beta-O (R-3m); r2SCAN+D3(BJ) (remark: doubtful); unit-cell volume (hexagonal axes): 97.77 Å³; number of atoms in the cell: 6
TbScO3 (Pnma); r2SCAN meta-GGA; conventional cell volume: 246.2 Å³; number of atoms in the cell: 20
Zr12Sn3TcO32 (Fmm2); r2SCAN meta-GGA; volume of the unit cell: 2198 Å³; number of atoms in the cell: 192
SrH2 (Fm-3m); SCAN; cell volume: 200.0 Å³; number of formula units Z: 4
NaCa4Ta3O12 (Im-3m); r2SCAN meta-GGA; unit cell volume: 516.6 Å³; number of atoms in the cell: 40
Rb2LaYO4 (P2/m); DFT-LDA; unit cell volume: 139.0 Å³; number of formula units Z: 1
CdHgSe2 (P3m1, no. 156); DFT (PBEsol); unit-cell volume: 114.4 Å³; number of formula units Z: 1
TaCo2Cu (Fm-3m, no. 225); MACE-MPA-0 (machine-learned potential); unit-cell volume (16 atoms): 203.7 Å³
Sc4SnS3 (Cmmm); HISS; unit cell volume: 310.1 Å³; number of formula units Z: 2
HfTi2B4 (Immm, no. 71); HSE06 hybrid DFT; unit cell volume: 143.2 Å³; number of formula units Z: 2
RuPb2 (I4/mcm); r2SCAN+SOC; volume of the unit cell (12 atoms): 260.6 Å³
MgC2 (P42/mnm, no. 136); DFT-LDA; unit cell volume (6 atoms): 72.98 Å³
W2NbSe4Te2 (P3m1, no. 156); r2SCAN+rVV10; cell volume: 209.9 Å³; number of formula units Z: 1
Ba2Ir (P-3m1, no. 164); r2SCAN+rVV10; volume of the unit cell: 127.0 Å³; number of atoms in the cell: 3
KNaIn2I3Br (Pm, no. 6); PET-OMAD-S (machine-learned potential); unit cell volume: 301.6 Å³; number of formula units Z: 1
Cs2PbO2 (P-1, no. 2); HSE06 hybrid DFT; conventional cell volume: 591.5 Å³; number of atoms in the cell: 20